When MnSiCO (space group Cm, No. 8) is calculated with PBE, the unit-cell volume is 90.48 Å³ and the number of atoms in the cell is 8. When the Li-Pd-Ag compound Li2PdAg (space group Fm-3m, No. 225) is calculated with LDA, the unit-cell volume is 207.0 Å³ and the number of formula units Z is 4. We ran HSE06 on Ba (space group Cmcm) and found that its unit-cell volume (4 atoms) is 270.8 Å³ and its volume per atom is 67.71 Å³. When LaPt2B2C (space group I4/mmm, No. 139) is calculated with SevenNet-l3i5 (machine-learned potential), the unit-cell volume (12 atoms) is 163.9 Å³. When cubic ZnS is calculated with PBEsol, the unit-cell volume (Z = 4) is 153.2 Å³. When the Rh-Pt-Ni-Ga compound RhPtNiGa (space group F-43m, No. 216) is calculated with PET-OMat-S (machine-learned potential), the unit-cell volume is 218.9 Å³ and the number of atoms in the cell is 16. When Ba2Sr4TiO8 (barium strontium titanium oxide) (space group I4/mmm, No. 139) is calculated with LAK, the unit-cell volume is 556.6 Å³, the number of atoms in the cell is 30 and the volume per atom is 18.55 Å³. We ran r²SCAN on Eu2H2S (space group P-3m1, No. 164) and found that its unit-cell volume is 94.65 Å³ and its number of atoms in the cell is 5. We ran r²SCAN on AlNbO4 (aluminum niobium oxide) (space group P2/c, No. 13) and found that its unit-cell volume is 120.3 Å³ and its number of atoms in the cell is 12. When Ge3SnS2Se2 (space group Pmm2) is calculated with PBEsol (remark: doubtful: it relaxed to a cell whose proportions differ from the given one's by over 8%), the unit-cell volume is 173.6 Å³ and the number of formula units Z is 1. When the Sr-Mg-Pd compound SrMg3Pd2 (space group P6/mmm, No. 191) is calculated with r²SCAN, the unit-cell volume (Z = 1) is 131.9 Å³. When GeSi6C (space group R3m, No. 160) is calculated with r²SCAN, the unit-cell volume (hexagonal axes, 24 atoms) is 435.5 Å³ and the volume per atom is 18.14 Å³. We ran PBEsol on the Ta-V-Fe compound Ta2VFe (space group P4/mmm, No. 123) and found that its unit-cell volume is 57.94 Å³, its number of atoms in the cell is 4 and its volume per atom is 14.49 Å³. We ran r²SCAN+rVV10 on cubic Laves phase HoPt2 and found that its unit-cell volume (Z = 8) is 435.8 Å³ and its volume per atom is 18.16 Å³. We ran PBE on InSeBr (space group R3m) and found that its unit-cell volume (hexagonal axes, 9 atoms) is 304.7 Å³ and its volume per atom is 33.86 Å³. When Ni3MnO6 (nickel manganese oxide) (space group R3, No. 146) is calculated with r²SCANh, the unit-cell volume (hexagonal axes, Z = 3) is 273.6 Å³. We ran r²SCAN on orthorhombic MgSiN2 and found that its unit-cell volume is 169.6 Å³ and its number of atoms in the cell is 16. We ran r²SCAN+U on Pb2AcFeO6 (space group R3) and found that its unit-cell volume (hexagonal axes) is 459.0 Å³ and its number of formula units Z is 3. We ran MACE-MPA-0 (machine-learned potential) on dolomite CaMgC2O6 (space group R-3) and found that its unit-cell volume (hexagonal axes, Z = 3) is 330.8 Å³. We ran r²SCAN on Pm2Bi4O9 (promethium bismuth oxide) (space group C2/m, No. 12) and found that its unit-cell volume is 462.0 Å³, its number of formula units Z is 2 and its volume per atom is 15.40 Å³. When Co2B (cobalt boride) (space group P6_222, No. 180) is calculated with r²SCAN, the unit-cell volume is 154.6 Å³ and the number of atoms in the cell is 18. When Ba2TiVO6 (barium titanium vanadium oxide) (space group P4/mmm, No. 123) is calculated with SevenNet-l3i5 (machine-learned potential), the unit-cell volume (Z = 1) is 129.8 Å³. When Ti2NbVO8 (titanium niobium vanadium oxide) (space group Cm, No. 8) is calculated with PET-OMat-S+D3(BJ) (machine-learned potential), the unit-cell volume is 305.8 Å³ and the number of atoms in the cell is 24. We ran RPBE on ZrSe3 (zirconium selenide) (space group P2_1/m, No. 11) and found that its unit-cell volume is 243.8 Å³ and its number of atoms in the cell is 8.